DFT results

| compound | method | remark | result |
|---|---|---|---|
| Al (111)/CoSi (110), coincidence cell 4 | r2SCAN+rVV10 | - | ideal work of separation 2.30 J/m2; minimum atom–atom distance between film and substrate 2.34 angstrom; Φ(Al) − Φ(CoSi) -0.927 eV |
| TiO$_2$ (110) [P4$_2$/mnm]/InP (110) | r2SCAN+rVV10 | - | ideal work of separation 0.420 J/m2; minimum atom–atom distance between film and substrate 1.61 angstrom; interface dipole Δ 0.777 eV |
| RbMnF$_3$ (111)/6H SiC (0001)B | r2SCAN+rVV10 | - | ideal work of separation 2.22 J/m2; minimum atom–atom distance between film and substrate 1.86 angstrom; interface dipole Δ -0.461 eV |
| TmOI (001)/Na$_2$O (111) | r2SCAN+rVV10 | - | ideal work of separation 0.19 J/m2; minimum atom–atom distance between film and substrate 3.21 angstrom; interface dipole Δ 0.15 eV |
| Ti$_2$AlC (0001)/Zn$_2$PN$_3$ (100) | r2SCAN+rVV10 | this method failed a lab check: work of separation | ideal work of separation 2.83 J/m2 |
| Cmcm SnSe(111) on R-3c InBO3(10-14) | r2SCAN+rVV10 | - | ideal work of separation 0.93 J/m2; minimum atom–atom distance between film and substrate 2.20 angstrom |
| Zn$_2$SnO$_4$ (001) [spinel (100)]/Ba$_2$ZnSb$_2$ (110) | r2SCAN+rVV10 | - | ideal work of separation 1.28 J/m2; minimum atom–atom distance between film and substrate 2.48 angstrom |
| Ag (100)/TaC (100) | r2SCAN+rVV10 | - | ideal work of separation 1.61 J/m2; minimum atom–atom distance between film and substrate 2.43 angstrom; Φ(Ag) − Φ(TaC) 0.611 eV |
| YN (100)/CdO (100) | r2SCAN+rVV10 | - | ideal work of separation 2.49 J/m2; minimum atom–atom distance between film and substrate 2.34 angstrom; interface dipole Δ -0.719 eV |
| Ni$_2$Si (001)/LiNbO$_2$ (0001) | r2SCAN+rVV10 | this method failed a lab check: work of separation | ideal work of separation 1.27 J/m2 |
| Fm-3m CaF2(110) on Pnma GdScO3(100) | r2SCAN+rVV10 | - | ideal work of separation 1.25 J/m2; minimum atom–atom distance between film and substrate 2.24 angstrom; interface dipole Δ -1.57 eV |
| IrSi (010)/ZnGeAs$_2$ (101) | r2SCAN+rVV10 | this method failed a lab check: work of separation | ideal work of separation 1.67 J/m2 |
| anti-rutile-structured Ti$_2$N (101)–NiAl (110) interface | r2SCAN+rVV10 | - | ideal work of separation 2.69 J/m2; W$_{ad}$ (capped at 2γ_metal) 2.69 J/m2; equilibrium wetting angle θ$_{eq}$ 69.6 deg; interfacial distance 2.15 angstrom |
| PbZrO$_3$ (100)/Cu$_2$S (101) | r2SCAN+rVV10 | - | ideal work of separation 0.91 J/m2; minimum atom–atom distance between film and substrate 1.95 angstrom; interface dipole Δ -1.40 eV |
| Ti$_2$GaC (0001)/MoSe$_2$ (0001) | r2SCAN+rVV10 | this method failed a lab check: work of separation | ideal work of separation 1.89 J/m2 |
| InGaZnO$_4$ (11$\bar{2}$0)/Li$_3$As (0001) | r2SCAN+rVV10 | - | ideal work of separation 1.57 J/m2; minimum atom–atom distance between film and substrate 1.76 angstrom; interface dipole Δ 1.45 eV |